Task: estimate the hybrid DFT (HSE06) result for InAlSb2 [P3m1] (-0.75% biaxial strain in the (0001) plane).
Answer: theoretical minimum direct band gap 1.085 eV